DFT results

Q: What does r2SCAN+U give for FeV2O6 [C2/c]?
A: The volume of the conventional unit cell is 490.7 Å³ and the number of formula units Z is 4.

Q: What does SCAN+rVV10 give for cubic Cu4RhTa [F-43m]?
A: The volume of the conventional unit cell is 294.6 Å³, the number of atoms in the cell is 24 and the volume per atom is 12.27 Å³.

Q: What does DFT-r2SCAN give for monoclinic Zr7N10 [C2/m]?
A: The volume of the conventional unit cell (Z = 2) is 470.6 Å³.

Task: estimate the PET-OMat-S (machine-learned potential) result for Ba3SrSi2S8 [C2].
Answer: volume of the conventional unit cell 795.2 Å³ and number of formula units Z 2

Q: What does LAK give for rocksalt tantalum monocarbide?
A: The volume of the conventional unit cell (8 atoms) is 90.16 Å³.

Task: estimate the DFT-r2SCAN result for orthorhombic Ag2La7Te2 [Imm2].
Answer: volume of the conventional unit cell 742.5 Å³ and number of formula units Z 2

Task: estimate the DFT-PBE result for tetragonal Bi (bismuth) [P4/nmm].
Answer: volume of the conventional unit cell 69.73 Å³ and number of atoms in the cell 2

Task: estimate the PET-OMat-S (machine-learned potential) result for CuAlCr4S8 [F-43m].
Answer: volume of the conventional unit cell (Z = 4) 985.9 Å³ and volume per atom 17.61 Å³

Task: estimate the DFT-PBEsol result for monoclinic AuAgZr10 [C2/m].
Answer: volume of the conventional unit cell 503.9 Å³ and number of atoms in the cell 24

Q: What does DFT-PBEsol give for tetragonal B2AsSb [P-4m2]?
A: The volume of the conventional unit cell is 62.89 Å³ and the number of atoms in the cell is 4.

Task: estimate the DFT-r2SCAN result for cubic HfCu3LiS4 [P-43m].
Answer: volume of the conventional unit cell 173.5 Å³ and number of atoms in the cell 9

Task: estimate the DFT-r2SCAN result for Au [Fm-3m].
Answer: volume of the conventional unit cell 70.23 Å³ and number of atoms in the cell 4

Q: What does DFT-r2SCAN give for monoclinic Mn3Cu2O8 [C2/m]?
A: The volume of the conventional unit cell (Z = 2) is 259.5 Å³.

Task: estimate the GFN1-xTB (tight binding) result for trigonal SiGe2 [P3m1].
Answer: volume of the conventional unit cell (12 atoms) 281.6 Å³

Q: What does r2SCAN+U give for K2Cr2NF5 [P4/mmm]?
A: The volume of the conventional unit cell (10 atoms) is 126.1 Å³.

Q: What does r2SCAN+rVV10 give for K2HfBr6 [Fm-3m]?
A: The volume of the conventional unit cell is 1149 Å³ and the number of atoms in the cell is 36.